First-principles data

1. SSeW [R3m, #160]: rVV10 volume of the unit cell (hexagonal axes, Z = 3) 179.2 Å³
2. Sc-Ta compound ScTa [P4/mmm, #123]: MACE-MPA-0 (machine-learned potential) volume of the unit cell (Z = 1) 40.33 Å³
3. GaSiTe [C2/m, #12]: vdW-DF volume of the unit cell 359.8 Å³, number of formula units Z 4
4. Ba-Pt-Zn-Sn compound BaPtZn$_2$Sn [I4mm, #107]: r2SCAN+SOC volume of the unit cell (Z = 2) 232.1 Å³